Simulation summary

r²SCAN run on orthorhombic Ru₃Ir intermetallic in Pmm2, No. 25 finished: real permittivity ε′ at 633 nm = 8.4, Im(ε) at 633 nm = 51
r²SCAN run on cubic MgZrFe₄ intermetallic in F-43m, No. 216 finished: real permittivity ε′ at 633 nm = -0.83, Im(ε) at 633 nm = 22